formula & space group & theory & result \\
\hline
CsGdHgTe₃ & Cmcm, No. 63 & r²SCAN+rVV10 & hull distance 0.0 meV/atom; cohesion energy 3.40 eV atom⁻¹; crystallographic density Dx 6.54 g cm⁻³; formation energy with SOC -1.188 eV atom⁻¹ \\
BCoHO₉P₂Pb & P-1, No. 2 & r²SCAN+U & hull distance 0.0 meV/atom; crystallographic density Dx 4.73 g cm⁻³; formation energy with SOC -2.153 eV atom⁻¹ \\